Q: What does HSE06 + spin-orbit coupling give for SrP2 in P21/c?
A: The Seebeck coefficient α (undoped, direction of maximum σ, T = 900 K) is -228 uV/K and the intrinsic S at T = 900 K along the principal axis with the smallest σ is -423 uV/K.

Task: estimate the r²SCAN result for ordered In0.5Ga0.5N in Cm.
Answer: formation energy -0.3 eV per atom

Q: What does GGA-PBEsol give for the (11-20) surface of MgPb4S2Se3 in R3m (8.3 Å film) (remark: doubtful: the cells may differ in a second way, such as a distortion that only some of them made, so their differences needn't come from the stated change)?
A: The VBM depth below vacuum is 4.9 eV.

Task: estimate the r2SCAN+rVV10 result for UPb2Cl8 in C2/m.
Answer: magnetization 0.072 T

Q: What does r²SCAN give for ordered K1.5Rb0.5GeAs2 in Cm (-2% uniaxial deformation along [100])?
A: The lowest q = 0 optical phonon frequency ν_opt (minus sign if imaginary) is 58.93 cm-1.

Task: estimate the GGA-PBEsol result for Zn2CdCaS4 in Amm2 (-0.75% uniaxial deformation along [100]).
Answer: lowest q = 0 optical phonon frequency ν_opt (minus sign if imaginary) 43.05 cm-1, average high-frequency dielectric constant 5.679 and n_avg (long-wavelength limit, mean over directions) 2.383

Task: estimate the r2SCAN+rVV10 result for PrAsSe in P4/nmm.
Answer: ρ_calc 6.70 g/cm³, energy relative to competing phases 31 meV atom⁻¹ and DOS(E_F) 0.15 per eV per atom

Q: What does HSE06 + spin-orbit coupling give for holes in Cu4SiP8 in I41/a?
A: The thermoelectric power (TEP) at 300 K with doping of 1e+18 per cubic centimetre is 615 uV/K, the thermoelectric power (TEP) at 300 K with doping of 1e+19 per cubic centimetre is 417 uV/K, the thermoelectric power (TEP) at 300 K with doping of 1e+20 per cubic centimetre is 224 uV/K and the thermoelectric power (TEP) at 300 K with doping of 1e+21 per cubic centimetre is 66 uV/K.

Q: What does r²SCAN give for a (100) slab of BaSi2O2N2 in Pbcn (top layer a half layer of Ba, then O)?
A: The energy of occupied surface states above the valence band maximum is 0.15 eV and the half the trace of the surface stress tensor (tensile positive) is -0.5 N/m.

Q: What does r²SCAN give for ZrPtSn in P63mc?
A: The Zr 4d orbital occupancy per atom is 3.0, the Zr 4d-band center vs. E_F (occupied states) is -2.93 eV, the Pt 5d orbital occupancy per atom is 8.9, the Pt 5d-band center vs. E_F (occupied states) is -4.43 eV, the Sn 5s orbital occupancy per atom is 1.4 and the Sn 5s-band center vs. E_F (occupied states) is -8.72 eV.

Task: estimate the r2SCAN+U result for MnZnBi2O6 in R3.
Answer: electron density-of-states effective mass 1.4 m0, conduction band effective density of states N_c at 300 K 4.2e+19 per cm³, gap to the next-higher conduction band in the same spin channel 0.72 eV, hole effective mass 3.0 m0, valence-band density-of-states effective mass 4.2 m0 and N_V (300 K) 2.2e+20 per cm³

Task: estimate the r²SCAN result for Zr4ON3 in Cmmm.
Answer: imaginary dielectric function ε_2 (interband only) at 3 eV 3.4 and imaginary dielectric function ε_2 (interband only) at 5 eV 2.0

Q: What does r²SCAN give for ScY2Si2 in P4/mbm?
A: The volume per atom is 22 Å^3/atom.

Q: What does r2SCAN+rVV10 with HSE06 band edges give for GeS(001) on Bi4Ge3O12(100)?
A: The VBO (GeS − Bi4Ge3O12) is 2.84 eV.

Task: estimate the HSE result for Au3Tm3Sb4 in I-43d.
Answer: highest principal lattice thermal conductivity at 300 K from the Peierls–Boltzmann equation with the HSE06 hybrid functional 1.29 W/m·K

Task: estimate the r²SCAN result for 3R-AlCuO2.
Answer: Fröhlich-model mass m* of valence-band holes 3.9 m0 and Fröhlich-model mass m* of conduction electrons 0.82 m0